First-principles data

## CoNiPBr [P3m1, trigonal]
revPBE results
remark: another spin order may be lower
total spin moment: 2.02 μB/formula unit

## Ag2TiIn [Fm-3m, cubic]
r2SCAN meta-GGA results
total spin moment: 0.00 μB/formula unit